Simulation summary

When Al5Si6Sr4 (Cmc21) is calculated with r2SCAN, the avg. Bader vol. (Sr) is 19.0 Å3, the avg. Bader vol. (Al) is 11.8 Å3 and the avg. Bader vol. (Si) is 35.1 Å3.
We ran r2SCAN with HSE06 band edges on Nb-site Tm in MoNb2O8 (P1) (Wyck. 1a, frac. coords. 0.37 0.13 0.26) (remark: 4f levels left out) and found that its transition level ε(2+/1+) measured down from the CBM is 2.57 eV.
When c-BP (+4.5% shear, axes [110] and [001]) is calculated with r2SCAN, the lowest q = 0 optical phonon frequency ν_opt (minus sign if imaginary) is 791.1 cm-1.
When SrAu2Si2 (I4/mmm) is calculated with r2SCAN, the shear modulus μ is 44.9 GPa, the elastic modulus is 116 GPa, the Poisson's ratio σ is 0.30, the volumetric mass density is 9.00 g/cm^3, the K is 94.8 GPa and the elastic anisotropy (universal index) is 0.47.